[DFT-PBEsol] trigonal LiRh2Ga3 intermetallic (P-3m1, trigonal): conventional cell volume (Z = 1) = 80.22 Å³
[DFT (r2SCAN)] tetragonal CuAgGa intermetallic (P4/nmm, tetragonal): volume of the conventional unit cell = 88.14 Å³, number of atoms in the cell = 6
[MS-PBEl] Li2MgGeS2Se2 (C2): unit cell volume (16 atoms) = 365.1 Å³
[RPBE] cubic strontium tin titanium oxide Sr2SnTiO6 (Fm-3m, cubic): unit cell volume = 535.1 Å³, number of atoms in the cell = 40
[DFT-PBEsol] TbZrSb (I4/mmm): conventional cell volume = 294.9 Å³, number of formula units Z = 4, volume per atom = 24.58 Å³
[PET-MAD-S 1.6 (machine-learned potential)] CdZn3S2Se2 (Pm): unit cell volume = 180.2 Å³, number of atoms in the cell = 8
[PET-OMat-S (machine-learned potential)] orthorhombic platinum sulfide PtS2 (Pnnm, orthorhombic): unit cell volume = 109.0 Å³, number of formula units Z = 2
[DFT (r2SCAN)] orthorhombic Sr2Au3Bi intermetallic (Pmmn, orthorhombic): volume of the conventional unit cell = 331.1 Å³, number of atoms in the cell = 12, volume per atom = 27.59 Å³
[SCAN] orthorhombic cesium copper chloride Cs2CuCl4 (Pnma, orthorhombic): cell volume V = 911.7 Å³, number of atoms in the cell = 28
[DFT (r2SCAN)] tetragonal Pd2PtAu intermetallic (P4/mmm, tetragonal): unit cell volume (4 atoms) = 62.49 Å³
[MACE-MPA-0 (machine-learned potential)] rhombohedral Al3PO7 (R3m, rhombohedral): unit cell volume (hexagonal axes, 33 atoms) = 344.6 Å³, volume per atom = 10.44 Å³
[MACE-MPA-0+D3(BJ) (machine-learned potential)] triclinic hafnium zirconium oxide HfZr3O8 (P1, triclinic): cell volume = 143.5 Å³, number of atoms in the cell = 12
[DFT-PBEsol] tetragonal iron arsenide Fe2As (P4/nmm, tetragonal): unit cell volume = 74.47 Å³, number of formula units Z = 2, volume per atom = 12.41 Å³
[DFT (LDA)] rutile TiO2 (P4_2/mnm, tetragonal): unit-cell volume = 60.35 Å³, number of atoms in the cell = 6, volume per atom = 10.06 Å³
[r2SCAN+rVV10] CsNbN2 (Fd-3m): unit cell volume = 697.9 Å³, number of formula units Z = 8
[r2SCAN+rVV10] orthorhombic rhodium niobium oxide RhNb2O7 (Pnna, orthorhombic): unit-cell volume (Z = 4) = 457.6 Å³, volume per atom = 11.44 Å³